tetragonal Hf2Ru(110) surface (P4/mmm), slab thickness = 4.5 Å; PBEsol; density of states N(E) averaged over approximately EF ± 0.2 eV: 0.998 states/eV per atom
monoclinic Au3Ni4In2 (C2/m), +2% equibiaxial strain in (001); r²SCAN; density of states N(E) averaged over approximately EF ± 0.2 eV: 0.581 states/eV per atom; strain-induced change in total energy: 8.166 meV per atom; mean in-plane stress σ∥ (positive = tensile): 4.181 GPa
tetragonal YRu4P2(001) surface (P4_2/mnm), slab thickness = 5.6 Å; r²SCAN; density of states N(E) averaged over approximately EF ± 0.2 eV: 1.092 states/eV per atom
monoclinic PdAuAg4 (C2/m); r2SCAN+SOC; density of states N(E) averaged over approximately EF ± 0.2 eV: 0.256 states/eV per atom
Ag3AuSe2 (R32), +2% uniaxial strain along [11-20], other dimensions held; optB86b-vdW; density of states N(E) averaged over approximately EF ± 0.2 eV: 0.066 states/eV per atom
tetragonal Mn5ZnGa4 (P4/mmm); PBEsol (remark: doubtful); density of states N(E) averaged over approximately EF ± 0.2 eV: 0.540 states/eV per atom
Co4Pt5Cu (P4/mmm), +3% biaxial strain in the (001) plane; r²SCAN; density of states N(E) averaged over approximately EF ± 0.2 eV: 0.793 states/eV per atom; spin polarization around the Fermi energy: -64.89 %; largest atomic spin magnetic moment: 2.237 μB; M_orb for the most magnetic atomic species: 0.110 μB; strain-induced change in total energy: 22.32 meV per atom; mean in-plane stress σ∥ (positive = tensile): 7.602 GPa
Pd2Co3Ni2 (R3m); MS0; density of states N(E) averaged over approximately EF ± 0.2 eV: 0.791 states/eV per atom; spin polarization around the Fermi energy: -55.83 %; largest atomic spin magnetic moment: 1.942 μB
La2RhPt3Sn4 (P-4m2); LAK; density of states N(E) averaged over approximately EF ± 0.2 eV: 0.548 states/eV per atom
tetragonal Cu3ZnAl2 (P4/mmm); AM05; density of states N(E) averaged over approximately EF ± 0.2 eV: 0.212 states/eV per atom
tetragonal WN (I4_1md); rMS-RPBEl; density of states N(E) averaged over approximately EF ± 0.2 eV: 0.371 states/eV per atom; average Fermi velocity: 5.959 10⁵ m/s
monoclinic Co3AgCu4 (P2/m); mBEEF; density of states N(E) averaged over approximately EF ± 0.2 eV: 0.497 states/eV per atom; spin polarization around the Fermi energy: -45.12 %; largest atomic spin magnetic moment: 1.890 μB